First-principles data

crystal; space group; system; method; remark; thermoelectric power (TEP) at 300 K with doping of 1e+18 per cubic centimetre [μV K⁻¹]; thermoelectric power (TEP) at 300 K with doping of 1e+19 per cubic centimetre [μV K⁻¹]; thermoelectric power (TEP) at 300 K with doping of 1e+20 per cubic centimetre [μV K⁻¹]; thermoelectric power (TEP) at 300 K with doping of 1e+21 per cubic centimetre [μV K⁻¹]
La2BiCuS5; Pnma, no. 62; electrons; r2SCAN + SOC; The undoped crystal's own electrons and holes change the coefficient by 10 μV/K or more up to 10¹⁸ per cm³ at 900 K, and the second set's often at heavier doping and lower temperature too. Those values hang on the gap, and on giving electrons and holes the same relaxation time. r2SCAN usually makes a gap too narrow. HSE06 gives these bands a gap of 1.56 eV; -600; -401; -204; -49